Calculated properties

Sr2FeF6 in Cmce was studied in GGA-PBE, where its ρ_calc equals 4.01 g cm⁻³, its energy relative to competing phases equals 36 meV/atom and its crystal binding energy relative to isolated atoms equals 4.91 eV per atom.

HfMoSb4 in Cm was studied in PBEsol, at 300 K with vibrations, where its PBEsol volume at 300 K including vibrational effects equals 22.58 Å³ per atom.

Mg2Au in Pnma was studied in r²SCAN, where its width of the photon-energy range with indefinite permittivity equals 0.00 eV, its chroma equals 4, its L* colour parameter equals 91, its a* (+ red, − green) equals -1, its yellowness (b*) equals 4 and its plasma energy (minimum over polarisation directions) equals 6.55 eV.

LiHfIrSn in P4mm was studied in r²SCAN, where its formation enthalpy equals -0.41 eV per atom.

Within the RPA on formation and cohesion (on PBEsol's orbitals), KBrO3 in R3m is found to have a random-phase-approximation (RPA) formation energy of -0.68 eV per atom and a cohesive energy in the random-phase approximation of 2.49 eV per atom. As measured, it has a formation enthalpy of -360.2 kJ/mol (298 K).

BiTiBO5 in P21/c was studied in HSE06, on the structure from r2SCAN, of the electrons alone, at long wavelengths, where its HSE06 birefringence equals 0.129 and its refractive index n (HSE06) equals 2.210.

Within PET-MAD-S 1.6 (machine-learned potential), cassiterite (tin dioxide) (+1.5% biaxial strain in the (001) plane, other dimensions held) is found to have a strain energy of 6.748 meV/atom and a ⟨σ_∥⟩ (tension positive) of 5.704 GPa.

Within r2SCAN+D4, NbSeBr in C2/m is found to have an avg. intralayer electron eff. mass of 0.85 mₑ.